formula & symmetry & system & theory & remark & result \\
\hline
Nb5Pt2Ti & P-4m2, #115 & - & r2SCAN & - & shear modulus of elasticity 93.5 GPa; elastic modulus 244 GPa; ν 0.31; theoretical density 11 g cm⁻³; inverse volume compressibility 211 GPa; elastic anisotropy index Aᵁ 0.47 \\
PtW & Amm2, #38 & - & PBEsol & - & cell volume per atom 15 A^3/atom \\
IrO6ScSr & P312, #149 & - & r2SCAN & - & magnitude of the Ir spin magnetic moment with spin-orbit coupling 0.72 Bohr magnetons; net spin magnetisation including spin-orbit coupling 1.84 μB per formula unit \\
CsH6IrKRb & F-43m, #216 & - & HSE06 & - & theoretical band-gap energy 4.4 eV \\
K2O2Sn & P212121, #19 & conduction electrons & r2SCAN with spin–orbit coupling & - & Seebeck coefficient at room temperature and a carrier concentration of 1e+18 cm⁻³ -580 μV K⁻¹; Seebeck coefficient at room temperature and a carrier concentration of 1e+19 cm⁻³ -384 μV K⁻¹; Seebeck coefficient at room temperature and a carrier concentration of 1e+20 cm⁻³ -207 μV K⁻¹; Seebeck coefficient at room temperature and a carrier concentration of 1e+21 cm⁻³ -93 μV K⁻¹ \\
WIr & Cmmm & +3% shear strain between [001] and [100] & LDA & - & theoretical band-gap energy 0.0 eV \\
ZnBeS2 & I-42d & - & r2SCAN & - & κL along the highest-κ direction at room temperature (r2SCAN, BTE) 21.27 W/m-K \\
MoNbSi6Ta & P2, #3 & - & rev-vdW-DF2 & doubtful: it includes the strain energy of another functional's geometry & formation energy per atom -0.4 eV atom⁻¹ \\
Ca3Mn2O14Si4 & C2/c, #15 & - & r2SCAN+U & - & average Ca vibrational frequency ωav 197 cm^-1; average Mn vibrational frequency ωav 283 cm^-1; average Si vibrational frequency ωav 585 cm^-1; average O vibrational frequency ωav 493 cm^-1 \\
In4S3 & C2/m & temperature: 600, bands: hse06, carriers: holes, doping: 19 & r2SCAN's bands fitted to HSE06's (with spin-orbit coupling) & - & HSE06+SOC band gap of the bands used 1.03 eV \\
ordered Sc0.25Ga0.75N & Cm, #8 & substitutional Zr on the Sc site & HSE06 & further charges may be stable & transition level ε(+/0) measured from the VBM 3.36 eV; transition level ε(+/0) measured down from the CBM 0.03 eV \\
NaCaLaBr6 & P3 & - & mBEEF & - & cell volume per atom 29 A^3/atom \\
CaF2 & Fm-3m & Na on Ca's site next to O on F's site & HSE06 & shallow levels aren't counted & most positive stable net charge 2 e; minimum stable charge -2 e \\
BiHg2Na3O6 & C2/m, #12 & - & r2SCAN & - & cell volume per atom 14 A^3/atom \\
Cu2IrMo4Rh & P4/mmm, #123 & -1.5% biaxial strain parallel to (001) & PBEsol & - & D(E) averaged from about 0.2 eV below to about 0.2 eV above EF 1.058 states/eV per atom; strain energy 7.521 meV/atom; average in-plane stress (tensile positive) -6.292 GPa \\
Cu4HfS4 & I-42m, #121 & - & r2SCAN & without LO-TO splitting & ω_max(Γ) 419 cm^-1 \\